Computed values

monoclinic TaNb3Se8 (space group Pm) was studied in r2SCAN+rVV10, where its closest Ta–Se contact distance equals 2.59 Å and its closest Nb–Se contact distance equals 2.60 Å.
Within r2SCAN, tetragonal RbKGa2F8 (space group I-4) is found to have a closest Ga–F contact distance of 1.78 Å, a closest K–F contact distance of 2.71 Å and a closest Rb–F contact distance of 2.79 Å.
Within r2SCAN, monoclinic La6CO3N2 (space group C2/m) is found to have a closest La–N contact distance of 2.55 Å, a closest La–C contact distance of 2.62 Å and a closest La–O contact distance of 2.63 Å.
Y5AlBi2 (space group Pbam) was studied in r2SCAN+rVV10, where its closest Y–Al contact distance equals 2.89 Å and its closest Y–Bi contact distance equals 3.21 Å.
triclinic C3H13Cl2N3OPt (space group P-1) was studied in r2SCAN+rVV10, where its closest N–H contact distance equals 1.02 Å, its closest H–C contact distance equals 1.09 Å, its closest C–O contact distance equals 1.24 Å, its closest N–C contact distance equals 1.33 Å, its closest N–Pt contact distance equals 2.04 Å and its closest Pt–Cl contact distance equals 2.32 Å.
triclinic C26H38N4NiO4 (space group P-1) was studied in r2SCAN+rVV10, where its closest H–C contact distance equals 1.08 Å, its closest C–O contact distance equals 1.28 Å, its closest N–C contact distance equals 1.29 Å, its d_NN(C–C) equals 1.37 Å and its closest Ni–O contact distance equals 2.00 Å.
Within r2SCAN, monoclinic KFeVS3 (space group P21/m) is found to have a closest Fe–S contact distance of 2.19 Å, a closest V–S contact distance of 2.46 Å and a closest K–S contact distance of 3.11 Å.
cubic Gd4RuCd (space group F-43m) was studied in r2SCAN, where its closest Gd–Ru contact distance equals 2.76 Å, its d_NN(Cd–Cd) equals 3.07 Å and its closest Gd–Cd contact distance equals 3.32 Å.
Within r2SCAN+U+rVV10, trigonal MnSn2I6 (space group P-31m) is found to have a closest Mn–I contact distance of 2.95 Å and a closest Sn–I contact distance of 3.17 Å.
Within r2SCAN, monoclinic Sc6RuAl3 (space group P21/m) is found to have a closest Sc–Ru contact distance of 2.67 Å and a closest Sc–Al contact distance of 2.85 Å.
Within r2SCAN, monoclinic BaCaGaF7 (space group P2/c) is found to have a closest Ga–F contact distance of 1.84 Å, a closest Ca–F contact distance of 2.23 Å and a closest Ba–F contact distance of 2.58 Å.
Within r2SCAN+U, tetragonal BiMnO4 (space group I41/amd) is found to have a closest Mn–O contact distance of 1.70 Å and a closest Bi–O contact distance of 2.39 Å.
Within r2SCAN, orthorhombic Sc5ZrNi6 (space group Cmmm) is found to have a closest Zr–Ni contact distance of 2.69 Å and a closest Sc–Ni contact distance of 2.70 Å.
monoclinic CaMo5O8 (space group P21/c) was studied in r2SCAN+U, where its closest Mo–O contact distance equals 1.93 Å and its closest Ca–O contact distance equals 2.33 Å.
Within r2SCAN+rVV10, monoclinic Ba2PtBi2 (space group C2/m) is found to have a closest Pt–Bi contact distance of 2.76 Å and a closest Ba–Bi contact distance of 3.46 Å.
orthorhombic V2Fe3Al3 (space group Immm) was studied in r2SCAN, where its closest V–Fe contact distance equals 2.40 Å and its closest Fe–Al contact distance equals 2.49 Å.
Within r2SCAN, monoclinic KBC9N3F5 (space group P21/c) is found to have a closest C–N contact distance of 1.15 Å, a closest C–F contact distance of 1.33 Å, a d_NN(C–C) of 1.38 Å, a closest B–C contact distance of 1.59 Å and a closest K–N contact distance of 2.85 Å.
hexagonal Y3Co4Al12 (space group P63/mmc) was studied in r2SCAN, where its closest Co–Al contact distance equals 2.31 Å and its closest Y–Al contact distance equals 2.90 Å.
Within r2SCAN, tetragonal Ba2Cu4BiSb3 (space group P-4m2) is found to have a closest Cu–Sb contact distance of 2.63 Å, a closest Cu–Bi contact distance of 2.77 Å and a closest Ba–Cu contact distance of 3.47 Å.
Within r2SCAN+rVV10, KTlHgSnTe4 (space group I222) is found to have a closest Sn–Te contact distance of 2.78 Å, a closest Hg–Te contact distance of 2.89 Å, a closest Tl–Te contact distance of 3.56 Å and a closest K–Te contact distance of 3.59 Å.
Within r2SCAN, monoclinic Ni5Pt4 (space group C2/m) is found to have a closest Ni–Pt contact distance of 2.55 Å.
trigonal CaCO3·H2O (space group P31) was studied in r2SCAN+rVV10, where its closest H–O contact distance equals 0.98 Å, its closest C–O contact distance equals 1.27 Å and its closest Ca–O contact distance equals 2.39 Å.
orthorhombic AlBS3 (space group Cmc21) was studied in r2SCAN+rVV10, where its closest B–S contact distance equals 1.88 Å and its closest Al–S contact distance equals 2.30 Å.
Within r2SCAN, monoclinic HfZr3S6 (space group C2/m) is found to have a closest Hf–S contact distance of 2.53 Å and a closest Zr–S contact distance of 2.54 Å.
monoclinic Na2Mo2O5(SeO3)2 (space group C2/c) was studied in r2SCAN, where its closest Se–O contact distance equals 1.69 Å, its closest Mo–O contact distance equals 1.71 Å and its closest Na–O contact distance equals 2.38 Å.
Within r2SCAN, orthorhombic Sc2Ir (space group Pnma) is found to have a closest Sc–Ir contact distance of 2.67 Å.
Within r2SCAN, LaMnIn5 (space group P4/mmm) is found to have a closest Mn–In contact distance of 2.83 Å, a d_NN(In–In) of 2.99 Å and a closest La–In contact distance of 3.35 Å.
hexagonal Pd2AsTe (space group P-6m2) was studied in r2SCAN, where its closest Pd–As contact distance equals 2.66 Å and its closest Pd–Te contact distance equals 2.75 Å.
Within r2SCAN, orthorhombic Sr3Cu3Zn2 (space group Cmcm) is found to have a d_NN(Cu–Cu) of 2.46 Å, a closest Cu–Zn contact distance of 2.54 Å and a closest Sr–Cu contact distance of 3.13 Å.
cubic Tl4Pa3SbO12 (space group Im-3m) was studied in r2SCAN, where its closest Sb–O contact distance equals 2.04 Å, its closest Pa–O contact distance equals 2.15 Å and its closest Tl–O contact distance equals 3.04 Å.
Within r2SCAN, troilite (FeS) (space group P-62c) is found to have a closest Fe–S contact distance of 2.33 Å.
Within r2SCAN+rVV10, orthorhombic LiTl2PS4 (space group Fddd) is found to have a closest P–S contact distance of 2.05 Å, a closest Li–S contact distance of 2.38 Å and a closest Tl–S contact distance of 3.22 Å.